First-principles data

At the DFT (r2SCAN) level, a (010)-oriented Be2(BO3)F surface (Pbca) shows an E_surf of 0.79 J/m^2.

At the r²SCAN with spin–orbit coupling level, electrons as charge carriers in cesium uranium oxide (Cs2U2O7) (C2/m) (remark: The undoped crystal's own electrons and holes change the coefficient by 10 μV/K or more up to 10¹⁸ per cm³ at 900 K, and the second set's often at heavier doping and lower temperature too. Those values hang on the gap, and on giving electrons and holes the same relaxation time. r2SCAN usually makes a gap too narrow. HSE06 gives these bands a gap of 2.96 eV) shows an absolute Seebeck coefficient S(T = 300 K) at doping level N = 1e+18 cm⁻³ of -650 uV/K, an absolute Seebeck coefficient S(T = 300 K) at doping level N = 1e+19 cm⁻³ of -452 uV/K, an absolute Seebeck coefficient S(T = 300 K) at doping level N = 1e+20 cm⁻³ of -254 uV/K and an absolute Seebeck coefficient S(T = 300 K) at doping level N = 1e+21 cm⁻³ of -64 uV/K.